At the r2SCAN level, SrIr4Si2 in P42/mnm shows a Re ε$_{r}$ at 633 nm wavelength of 9.3 and an imaginary permittivity ε″ at 633 nm of 21.
At the optB88-vdW level, La$_{4}$Pd$_{2}$Zn$_{2}$BC in I4/mmm (ε_[100] = +1.2%, uniaxial) shows a DOS within ~0.2 eV of E$_{F}$ of 0.684 states/eV per atom.
According to r2SCAN+rVV10, 1L-α-In$_{2}$Se$_{3}$ (octahedral In down) in contact with Ti (10$\bar{1}$1) (remark: the sheet didn't stay whole) has an unrelaxed work of separation W$_{sep}$ of 6.04 J/m^2, an interfacial separation d$_{int}$ of 1.18 Å, a contact work function of 4.00 eV and a change in vacuum level upon adsorption of the 2D material of 0.320 eV.
According to r2SCAN+U, Mn(BF4)2 in Pnma (remark: has imaginary modes) has a highest phonon frequency ω$_{max}$ of 1242 cm-1 and a highest zone-center longitudinal optical phonon frequency of 1242 cm-1.
According to HSE06, the (111) facet of Ca$_{2}$TiO$_{4}$ in Fddd (Ca termination above O, from the bulk band edges) has a surface electron affinity of -0.01 eV.
According to HSE06, a fluorine-for-carbon substitution adjacent to a vanadium-for-silicon substitution in 4H-SiC (remark: shallow levels aren't counted) has a minimum stable charge of -1 e.
According to r2SCAN+rVV10, Mg2CdZnSe4 in I-42m has a K$_{0}$ of 55 GPa.
At the r2SCAN+rVV10 level, Ca$_{2}$MnSe$_{3}$ in Cmcm shows a cell volume per atom of 25.0 Å3/atom.
At the r2SCAN+rVV10 level, amorphous silicon strontium oxide (Si$_{0.74}$Sr$_{0.26}$O$_{1.74}$) (remark: a learned potential made the glass) shows a harmonic heat capacity at 100 K of 0.254 J/(g K), a harmonic heat capacity at 150 K of 0.373 J/(g K), a harmonic heat capacity at 200 K of 0.469 J/(g K), a harmonic heat capacity at 250 K of 0.548 J/(g K), a harmonic heat capacity at 300 K of 0.613 J/(g K) and a harmonic heat capacity at 400 K of 0.711 J/(g K).
At the PBEsol level, Mn4FeRu3Ni4In4 in P-43m shows a cell volume per atom of 13.8 Å3/atom.
According to r2SCAN0, Li2B4O7 in I41cd has a cell parameter a of 9.395 Å and a unit-cell edge length c of 10.413 Å. Measurements on it find a = 9.477 Å.
According to r2SCAN, YCuPb in P6$_{3}$mc has a cell volume per atom of 22.4 Å3/atom.
According to r2SCAN+rVV10 shifted to the HSE06 gap, C$_{14}$H$_{10}$N$_{2}$O$_{6}$V in P$\bar{1}$ has a direct optical absorption onset E$_{onset}$ at 1 μm⁻¹ of 3.56 eV, a computed onset energy in excess of the band gap E$_{g}$ of 0.18 eV, a direct optical absorption onset E$_{onset}$ at 10 μm⁻¹ of 4.75 eV, a direct optical absorption coefficient α at λ = 589 nm of 0.00 per μm and a photovoltaic efficiency limit of a 0.5 μm film from direct optical transitions of 1.0 %.
At the r2SCAN+rVV10 level, Rb$_{2}$KSbSe$_{4}$ in I$\bar{4}$2m shows a selenium electric field gradient (V$_{zz}$) of 47.9 ×10²¹ V/m² and a η$_{Q}$(Se) of 0.00.
At the HSE06+D3 level, C$_{4}$H$_{5}$N$_{3}$O$_{2}$ in P1 (ε_[100] = +3%, uniaxial) (remark: doubtful) shows a CBM effective mass of 2.62 m_e.
According to HSE06 + SOC, p-type transport in Sr$_{2}$VN$_{3}$ in C2/c has a 600 K Seebeck coefficient when doped to 1e+18 carriers per cubic centimeter of 691 uV/K, a 600 K Seebeck coefficient when doped to 1e+19 carriers per cubic centimeter of 492 uV/K, a 600 K Seebeck coefficient when doped to 1e+20 carriers per cubic centimeter of 295 uV/K and a 600 K Seebeck coefficient when doped to 1e+21 carriers per cubic centimeter of 113 uV/K.
According to r2SCAN shifted to the HSE06 gap + SOC, C$_{2}$H$_{5}$ClN$_{6}$PbS in P2$_{1}$/c has an index of refraction along c at a wavelength of 589 nm of 2.00, an index of refraction for 589 nm light polarized perpendicular to the bc-plane of 2.07 and a n (E ∥ b, λ = 589 nm) of 2.09.
At the r2SCAN level, Ti$_{4}$W$_{2}$Ge$_{5}$ in Ibam shows a Fermi-level DOS projected onto Ti 3d orbitals (per eV per Ti atom) of 0.92, a Fermi-level DOS projected onto W 5d orbitals (per eV per W atom) of 0.51, a Fermi-level DOS projected onto Ge 4s orbitals (per eV per Ge atom) of 0.010 and a Fermi-level DOS projected onto Ge 4p orbitals (per eV per Ge atom) of 0.078.
At the r2SCAN level, AlHf$_{4}$S$_{8}$ in F$\bar{4}$3m shows a 3p orbital population per Al atom (occupied states) of 1.5, a 5d orbital population per Hf atom (occupied states) of 2.8, a 3p orbital population per S atom (occupied states) of 4.6 and a centre of gravity of the occupied S 3p states with respect to the Fermi energy of -4.53 eV.
According to LAK, CoFe$_{3}$ in R$\bar{3}$m has a DOS within ~0.2 eV of E$_{F}$ of 0.302 states/eV per atom, a mean carrier speed at the Fermi energy of 6.518 10⁵ m/s, an electron spin polarization in an energy window around E$_{F}$ of -28.31 % and a largest on-site spin moment of 2.728 Bohr magnetons.
According to r2SCAN, Sc$_{6}$BiP$_{2}$Se$_{3}$ in C2/m has a plasma frequency of 2.73 eV, a √⟨v_F²⟩ of 4.05 ×10⁵ m/s, a ρ·λ of 28.7 ×10⁻¹⁶ Ω m², a lowest free-carrier plasma energy of 1.97 eV, a maximum plasma frequency of 3.36 eV and a ρλ along the most favorable axis of 19.5 ×10⁻¹⁶ Ω m².
According to r2SCAN+rVV10, KTmCl4 in C2/c has a CBM effective mass of 3.10 m_e.
At the r2SCAN level, Ba$_{3}$HfNb$_{4}$O$_{15}$ in P4bm shows a cell volume per atom of 14.1 Å3/atom.
At the PBEsol + SOC level, LaTe$_{3}$ in Cmcm shows a temperature coefficient of resistivity at 300 K of 0.34 % per K, an electrical resistivity at 77 K of 6.1 μΩ-cm, a 300 K resistivity of a 8 nm line along the most conductive of the three axes of 36 μΩ-cm, a current-weighted MFP at 300 K of 7.5 nm, a Drude relaxation time at 300 K of 5.8 fs and a κ$_{el}$ at 300 K from the Wiedemann–Franz relation of 26 W/m-K.
According to r2SCAN, Cu8Zn in I4/mmm has a formation enthalpy of -0.03 eV per atom.
According to r2SCAN, ZrAlB$_{4}$ in P6/mmm has a bulk resistivity times mean free path along the axis where the product is largest of 15.8 ×10⁻¹⁶ Ω m².
According to r2SCAN, La$_{2}$Rh$_{2}$Sn in Immm has an average Bader charge of La of 1.38 e, an average Bader charge of Rh of -1.15 e and an average Bader charge of Sn of -0.47 e.
According to r2SCAN with HSE06 band edges, interstitial Ru in tetragonal PbTiO3 in P4mm (remark: further charges may be stable) has an E(4+/3+) - E$_{VBM}$ of 0.72 eV, an E$_{CBM}$ - E(4+/3+) of 2.34 eV, an E(3+/2+) - E$_{VBM}$ of 0.92 eV, an E$_{CBM}$ - E(3+/2+) of 2.15 eV, an E(2+/+) - E$_{VBM}$ of 1.28 eV and an E$_{CBM}$ - E(2+/+) of 1.79 eV.
According to r2SCAN, CuIn$_{4}$Nb$_{5}$O$_{20}$ in P$\bar{1}$ has a cell volume per atom of 11.9 Å3/atom.
At the r2SCAN level, ScNbCo$_{2}$ in P4/mmm shows a Fermi-level DOS projected onto Sc 3d orbitals (per eV per Sc atom) of 0.37, a Fermi-level DOS projected onto Nb 4d orbitals (per eV per Nb atom) of 0.92 and a Fermi-level DOS projected onto Co 3d orbitals (per eV per Co atom) of 0.22.
At the PBEsol level, L10 MnPd (-2.25% [110] uniaxial strain, lateral dimensions fixed) shows a DOS within ~0.4 eV of E$_{F}$ of 0.548 states/eV per atom, a maximum zone-centre phonon frequency ω$_{max}$ of the modelled cell of 238.8 cm-1, a largest on-site spin moment of 3.783 Bohr magnetons, a strain-induced change in total energy of 6.487 meV atom⁻¹ and a uniaxial stress (+ tensile, − compressive) of -6.649 GPa. Experiment gives unstrained MnPd (CuAuI type, P4/mmm) an ordered moment of 4.4 μB (for Mn, 298 K, neutron diffraction).
According to r2SCAN, Si$_{2}$BAs in I$\bar{4}$2d (temp. 600 K) has a phonon thermal conductivity along the a axis of 37 W/m-K, a b-direction phonon thermal conductivity k$_{ph}$ of 37 W/m-K and a κ$_{ph}$ ∥ c of 36 W/m-K.